With r2SCAN+rVV10 with HSE06 band edges, we obtain for R-3m RbErO2(10-14) on F-43m InP(110) (remark: 4f levels left out) a valence offset (film less substrate) of -0.714 eV and a conduction offset (film less substrate) of 2.99 eV. With r2SCAN+U+rVV10, we obtain for Cs3RbCo2Br8 (P-3m1) a formation energy of -1.44 eV/atom. Calculations on the (10-10) surface of AgAlO2 (P63/mmc) (ending in AgO2 over 2 Al, from the bulk band edges) with DFT (r2SCAN) yield a surface ionization energy of 5.81 eV. With DFT (r2SCAN), we obtain for PbPd6Sc (#123) a mean Bader charge (Sc) of 1.68 e, a mean Bader charge (Pd) of -0.39 e and a mean Bader charge (Pb) of 0.66 e.